First-principles data

When BeSiAsP [No. 9] is calculated with the Bethe-Salpeter equation for an X-ray absorption spectrum (on r2SCAN's bands), the cross-section at the first peak of the Be K edge by the Bethe-Salpeter equation is 4.80 Mb.